DFT results

According to DFT-LDA, STeTi (P3m1) (+2.4% biaxial strain in the (0001) plane) has a mean density of states in a window of roughly ±0.2 eV centred on EF of 0.478 states/eV per atom.

At the HSE level, Au4NbZn3 (P4/mmm) shows a mean density of states in a window of roughly ±0.2 eV centred on EF of 0.365 states/eV per atom, a G_VRH of 46.02 GPa, a Young's modulus (Voigt–Reuss–Hill average) of 124.2 GPa, an elastic stiffness coefficient c11 of 200.8 GPa, an elastic stiffness coefficient c12 of 99.62 GPa and an elastic stiffness coefficient c13 of 120.2 GPa.

At the HSE level, ordered TiS0.5Se0.5Te (P3m1) (-2.4% biaxial strain in the (0001) plane) shows a mean density of states in a window of roughly ±0.2 eV centred on EF of 0.315 states/eV per atom.

According to GGA-PBEsol, Pt2Si (Immm) (on the lattice of Cu2Si) has a mean density of states in a window of roughly ±0.2 eV centred on EF of 0.583 states/eV per atom.

According to GGA-PBEsol, Ni2Pt5 (I4/mmm) (+1% uniaxial strain along [110]) has a mean density of states in a window of roughly ±0.2 eV centred on EF of 1.728 states/eV per atom, a spin polarization near EF of -14.16 %, a largest local magnetic moment (spin contribution) of 0.591 Bohr magnetons, an energy relative to the unstrained structure of 0.789 meV per atom and a σ (uniaxial, tension positive) of 1.846 GPa.

According to TM, CaPtSi3 (Cmmm) has a mean density of states in a window of roughly ±0.2 eV centred on EF of 0.326 states/eV per atom.

According to MGGAC, GeSc (Cmcm) has a mean density of states in a window of roughly ±0.2 eV centred on EF of 0.452 states/eV per atom and an avg. Fermi velocity vF of 4.907 10⁵ m/s.

According to GGA-PBEsol, AgCeCu2 (P6_3/mmc) (on the lattice of MgCeCu2) (remark: doubtful: the average over energy may be far from the value at the Fermi level itself, and can even change the other way) has a mean density of states in a window of roughly ±0.2 eV centred on EF of 2.057 states/eV per atom.

According to AM05, rock-salt SeZn (at 4 GPa) has a mean density of states in a window of roughly ±0.2 eV centred on EF of 0.342 states/eV per atom and an avg. Fermi velocity vF of 4.982 10⁵ m/s.

At the r²SCAN level, Ni3Pd (010) (C2/m) (3.9 Å film) shows a mean density of states in a window of roughly ±0.2 eV centred on EF of 1.107 states/eV per atom, a spin polarization near EF of -69.07 % and a largest local magnetic moment (spin contribution) of 0.951 Bohr magnetons.

At the LDA (VWN) level, D019 Ir3W (remark: doubtful) shows a mean density of states in a window of roughly ±0.2 eV centred on EF of 0.606 states/eV per atom.

According to r²SCAN, Ag2TeS (Cmc21) has a mean density of states in a window of roughly ±0.2 eV centred on EF of 0.105 states/eV per atom.

According to DFT-LDA, B2 MnNi (Pm-3m) (+4.5% uniaxial strain along [001]) has a mean density of states in a window of roughly ±0.2 eV centred on EF of 0.811 states/eV per atom, an avg. Fermi velocity vF of 3.223 10⁵ m/s, a spin polarization near EF of -53.20 % and a largest local magnetic moment (spin contribution) of 3.354 Bohr magnetons.

At the HSE level, Ni2P2Y (Fddd) (on the lattice of YNi2B2) shows a mean density of states in a window of roughly ±0.2 eV centred on EF of 0.226 states/eV per atom.

At the AM05 level, Nb3Ru5Ti2 (P4/mmm) shows a mean density of states in a window of roughly ±0.2 eV centred on EF of 0.938 states/eV per atom.

According to r²SCAN, CuHfRuSi2 (I-4m2) (+2.25% biaxial strain in the (001) plane, other dimensions held) has a mean density of states in a window of roughly ±0.2 eV centred on EF of 0.638 states/eV per atom, an energy relative to the unstrained structure of 17.18 meV per atom and a mean in-plane normal stress in the tension-positive convention of 8.005 GPa.

According to optB88-vdW, Ag5Al2 (I4/mmm) (at 7.5 GPa) has a mean density of states in a window of roughly ±0.2 eV centred on EF of 0.226 states/eV per atom.

According to OFR2, AuC2STi4 (P-6m2) has a mean density of states in a window of roughly ±0.2 eV centred on EF of 0.612 states/eV per atom.

At the HSE level, SrLaAuGa (F-43m) (on the lattice of CaLaAuGa) shows a mean density of states in a window of roughly ±0.2 eV centred on EF of 0.639 states/eV per atom and an avg. Fermi velocity vF of 5.078 10⁵ m/s.

According to TPSS, CuMo2 (I4/mmm) (on the lattice of Mo2Al) has a mean density of states in a window of roughly ±0.2 eV centred on EF of 1.055 states/eV per atom and an avg. Fermi velocity vF of 2.958 10⁵ m/s.

At the HSE level, GaIn2N4Sb (Amm2) shows a mean density of states in a window of roughly ±0.2 eV centred on EF of 0.059 states/eV per atom.

According to r²SCAN, BiN6Nb2 (C2/m) has a mean density of states in a window of roughly ±0.2 eV centred on EF of 0.871 states/eV per atom.

At the HSE level, Hf2O3 (C2/m) (+0.75% uniaxial strain along [010]) shows a mean density of states in a window of roughly ±0.2 eV centred on EF of 0.275 states/eV per atom.

At the r²SCAN level, AlZn3 (R-3m) (remark: doubtful) shows a mean density of states in a window of roughly ±0.2 eV centred on EF of 0.248 states/eV per atom and an avg. Fermi velocity vF of 12.01 10⁵ m/s.

At the rVV10 level, fluorite-type CoSi2 (Fm-3m) (-3% uniaxial strain along [111], other dimensions held) shows a mean density of states in a window of roughly ±0.2 eV centred on EF of 0.350 states/eV per atom, an avg. Fermi velocity vF of 7.273 10⁵ m/s, an energy relative to the unstrained structure of 11.70 meV per atom and a σ (uniaxial, tension positive) of -9.562 GPa.

According to r²SCAN, FeS3U (Cmcm) (+2.4% uniaxial strain along [001], other dimensions held) (remark: doubtful: it relaxed to a cell whose proportions differ from the given one's by over 8%) has a mean density of states in a window of roughly ±0.2 eV centred on EF of 0.174 states/eV per atom, a spin polarization near EF of 50.21 %, a largest local magnetic moment (spin contribution) of 3.457 Bohr magnetons, an energy relative to the unstrained structure of 3.509 meV per atom and a σ (uniaxial, tension positive) of 3.455 GPa.

At the HSE level, HfO4ScTi2 (P2/m) shows a mean density of states in a window of roughly ±0.2 eV centred on EF of 0.406 states/eV per atom.

According to r2SCAN+D3(BJ), Se2V (R3m) has a mean density of states in a window of roughly ±0.2 eV centred on EF of 0.388 states/eV per atom, a spin polarization near EF of 17.88 % and a largest local magnetic moment (spin contribution) of 1.207 Bohr magnetons.

At the WC level, Ru6W (C2/m) (on the lattice of WMo6) shows a mean density of states in a window of roughly ±0.2 eV centred on EF of 1.144 states/eV per atom.

According to LAK, La3As2Se (Immm) (on the lattice of La3As2S) has a mean density of states in a window of roughly ±0.2 eV centred on EF of 0.287 states/eV per atom.

At the GGA-PBEsol level, PtRh (Pmmn) shows a mean density of states in a window of roughly ±0.2 eV centred on EF of 1.647 states/eV per atom, a directionally averaged bare plasma frequency of 7.685 eV and a ρ × λ (directional average) of 4.016 10⁻¹⁶ Ω m².

According to GGA-PBEsol, Ag3Si2 (R-3m) has a mean density of states in a window of roughly ±0.2 eV centred on EF of 0.289 states/eV per atom.